DFT results

[SevenNet-l3i5 (machine-learned potential)] Ge1 In2 O7 Si1 [Cm]: volume of the conventional unit cell = 284.0 Å³, number of atoms in the cell = 22
[r²SCAN] B1 niobium monocarbide: volume of the conventional unit cell = 89.99 Å³, number of atoms in the cell = 8
[PBE] AuAlSe2 [I-42d]: volume of the conventional unit cell = 399.0 Å³, number of formula units Z = 4
[PET-OMat-S+D3(BJ) (machine-learned potential)] magnesium indium selenide [I-4]: volume of the conventional unit cell (Z = 2) = 389.8 Å³